Calculated properties

* Hf$_{2}$CN$_{4}$ (P$\bar{3}$m1, No. 164), nickel on the hafnium site: r²SCAN with HSE06 band edges (1-/2-) thermodynamic transition level above the valence band edge 1.49 eV, (1-/2-) thermodynamic transition level below the conduction band edge 2.05 eV, (2-/3-) thermodynamic transition level above the valence band edge 2.98 eV, (2-/3-) thermodynamic transition level below the conduction band edge 0.57 eV, (3-/4-) thermodynamic transition level above the valence band edge 3.51 eV
* InAsSe3 (Cmc21), interstitial Se: r²SCAN+rVV10 with HSE06 band edges (2+/0) thermodynamic transition level above the valence band edge 0.34 eV, (2+/0) thermodynamic transition level below the conduction band edge 0.89 eV
* Sr2V2O7 (C2/m), Cl on O's site, site 2c at 0 0 0.5: HSE06 (remark: further charges may be stable) (1+/0) thermodynamic transition level above the valence band edge 3.72 eV, (1+/0) thermodynamic transition level below the conduction band edge 1.17 eV
* cubic ZnTe, native zinc interstitial: DD-RSH-CAM (2+/1+) thermodynamic transition level above the valence band edge 1.40 eV, (2+/1+) thermodynamic transition level below the conduction band edge 1.40 eV, (1+/0) thermodynamic transition level above the valence band edge 1.65 eV, (1+/0) thermodynamic transition level below the conduction band edge 1.15 eV
* X1-Lu$_{2}$SiO$_{5}$, chlorine on the oxygen site, at (0.29, 0.06, 0.3) on a 4e lattice site: DD-RSH-CAM (1+/1-) thermodynamic transition level above the valence band edge 6.28 eV, (1+/1-) thermodynamic transition level below the conduction band edge 1.72 eV
* polar orthorhombic ZrO$_{2}$, sulfur on the oxygen site, on the 4a site, fractional coordinates 0.13, 0.43, 0.36: r²SCAN with HSE06 band edges (4+/2+) thermodynamic transition level above the valence band edge 1.43 eV, (4+/2+) thermodynamic transition level below the conduction band edge 4.07 eV, (2+/0) thermodynamic transition level above the valence band edge 1.87 eV, (2+/0) thermodynamic transition level below the conduction band edge 3.62 eV
* CaO2 (C2/c), S on O's site: HSE06 (2+/1+) thermodynamic transition level above the valence band edge 0.12 eV, (2+/1+) thermodynamic transition level below the conduction band edge 5.18 eV, (1+/0) thermodynamic transition level above the valence band edge 1.37 eV, (1+/0) thermodynamic transition level below the conduction band edge 3.93 eV
* Al2S3 (I41/amd), interstitial S: HSE06 (remark: further charges may be stable) (0/2-) thermodynamic transition level above the valence band edge 2.30 eV, (0/2-) thermodynamic transition level below the conduction band edge 0.28 eV
* Zn$_{4}$O$_{9}$As$_{2}$ (P2$_{1}$/c, No. 14), aluminum on the zinc site, at (0.4, 0.02, 0.85) on a 4e lattice site: HSE06 (1+/1-) thermodynamic transition level above the valence band edge 3.61 eV, (1+/1-) thermodynamic transition level below the conduction band edge 0.19 eV
* VMg$_{2}$N$_{3}$ (Cmc2$_{1}$, No. 36), nickel on the magnesium site: HSE06 (1+/0) thermodynamic transition level above the valence band edge 0.74 eV, (1+/0) thermodynamic transition level below the conduction band edge 2.32 eV, (0/1-) thermodynamic transition level above the valence band edge 2.85 eV, (0/1-) thermodynamic transition level below the conduction band edge 0.20 eV
* Cd3ZnSe4 (P-43m), Zn vacancy: r²SCAN+rVV10 with HSE06 band edges (1-/2-) thermodynamic transition level above the valence band edge 0.84 eV, (1-/2-) thermodynamic transition level below the conduction band edge 0.86 eV
* ZnTmCsSe$_{3}$ (Cmcm, No. 63), fluorine on the selenium site, Wyckoff site 8f, x = 0, y = 0.38, z = 0.56: HSE06 (remark: 4f levels left out) (1+/1-) thermodynamic transition level above the valence band edge 2.24 eV, (1+/1-) thermodynamic transition level below the conduction band edge 0.82 eV
* Dy$_{2}$O$_{3}$ (Ia$\bar{3}$, No. 206), chlorine on the oxygen site: HSE06 (remark: further charges may be stable; 4f levels left out) (1+/0) thermodynamic transition level above the valence band edge 4.79 eV, (1+/0) thermodynamic transition level below the conduction band edge 0.69 eV, (0/1-) thermodynamic transition level above the valence band edge 5.46 eV, (0/1-) thermodynamic transition level below the conduction band edge 0.02 eV
* Ga$_{2}$Ag$_{2}$TeSe$_{3}$ (C2, No. 5), tellurium monovacancy: DD-RSH-CAM (2+/0) thermodynamic transition level above the valence band edge 0.69 eV, (2+/0) thermodynamic transition level below the conduction band edge 1.06 eV, (0/1-) thermodynamic transition level above the valence band edge 1.27 eV, (0/1-) thermodynamic transition level below the conduction band edge 0.48 eV, (1-/2-) thermodynamic transition level above the valence band edge 1.46 eV, (1-/2-) thermodynamic transition level below the conduction band edge 0.30 eV
* TiIn$_{2}$O$_{5}$ (Pnma, No. 62), aluminum on the titanium site: HSE06 (2+/1+) thermodynamic transition level above the valence band edge 0.85 eV, (2+/1+) thermodynamic transition level below the conduction band edge 2.84 eV, (1+/0) thermodynamic transition level above the valence band edge 1.10 eV, (1+/0) thermodynamic transition level below the conduction band edge 2.59 eV, (0/1-) thermodynamic transition level above the valence band edge 1.15 eV, (0/1-) thermodynamic transition level below the conduction band edge 2.54 eV
* rutile GeO$_{2}$, complex of nitrogen on the oxygen site and silicon on the germanium site: r²SCAN (remark: N_O–Si_Ge(+4) has rearranged away from the named sites) (4+/0) thermodynamic transition level above the valence band edge -0.23 eV
* AlGa$_{4}$Sb$_{5}$ (R3m, No. 160), antimony-on-aluminum antisite defect: HSE06 (remark: further charges may be stable) (2+/1+) thermodynamic transition level above the valence band edge 0.35 eV, (2+/1+) thermodynamic transition level below the conduction band edge 0.62 eV, (1+/0) thermodynamic transition level above the valence band edge 0.90 eV, (1+/0) thermodynamic transition level below the conduction band edge 0.06 eV
* CuAg$_{2}$AsO$_{4}$ (P1, No. 1), strontium on the silver site, on the 1a site, fractional coordinates 0.17, 0.75, 0.53: HSE06 (1+/0) thermodynamic transition level above the valence band edge 0.99 eV, (1+/0) thermodynamic transition level below the conduction band edge 0.11 eV
* NbScO$_{4}$ (Pnc2, No. 30), native scandium interstitial: HSE06 (remark: further charges may be stable) (3+/0) thermodynamic transition level above the valence band edge 3.95 eV, (3+/0) thermodynamic transition level below the conduction band edge 0.97 eV
* ScLi$_{2}$IO$_{6}$ (R3, No. 146), nitrogen on the oxygen site, on the 9b lattice site at 0.01, 0.38, 0.45: HSE06 (1+/0) thermodynamic transition level above the valence band edge 1.64 eV, (1+/0) thermodynamic transition level below the conduction band edge 3.03 eV, (0/1-) thermodynamic transition level above the valence band edge 2.75 eV, (0/1-) thermodynamic transition level below the conduction band edge 1.91 eV
* Y2Mo3O12 (P-421m), interstitial O: r²SCAN with HSE06 band edges (1-/2-) thermodynamic transition level above the valence band edge 3.22 eV, (1-/2-) thermodynamic transition level below the conduction band edge 1.81 eV
* Sr$_{4}$Se$_{3}$S (R$\bar{3}$m, No. 166), sulfur monovacancy: DD-RSH-CAM (remark: further charges may be stable) (2+/1+) thermodynamic transition level above the valence band edge 1.84 eV, (2+/1+) thermodynamic transition level below the conduction band edge 1.94 eV, (1+/0) thermodynamic transition level above the valence band edge 2.98 eV, (1+/0) thermodynamic transition level below the conduction band edge 0.80 eV
* ZrSiO4 (I41/amd), N on O's site next to Y on Zr's site: r²SCAN (0/1-) thermodynamic transition level above the valence band edge 1.22 eV, (1-/2-) thermodynamic transition level above the valence band edge 2.16 eV
* Ga$_{2}$InTe$_{3}$ (C2/m, No. 12), bromine on the tellurium site, Wyckoff site 4i, x = 0.47, y = 0, z = 0.68: HSE06 (1+/1-) thermodynamic transition level above the valence band edge 1.06 eV, (1+/1-) thermodynamic transition level below the conduction band edge 0.56 eV